CaRh₃O₄ [Pm3̄n], B_O center, 1 out of 16 by HSE06 => energy of substitution 3.8 eV
In₇AlAs₃Sb₅ [P3m1], B_Al center, 1 out of 4 by r2SCAN => energy of substitution 3.5 eV
Ti2TaNbC4 [Pmmm], P substituting for C (next to 2 Ta and 4 Ti), 1 in 16 by HSE06 => energy of substitution 1.4 eV
Cd7STe6 [R3m], Ga substituting for Cd (site 5 of 7), 1 in 21 by r²SCAN+D3(BJ)-ATM (remark: doubtful) => energy of substitution 1.0 eV